Ti$_{4}$MnBi$_{2}$(110) surface [No. 140]
functional: RPBE
energy of oxygen adsorption with the revised Perdew–Burke–Ernzerhof (RPBE) functional: -2.383 eV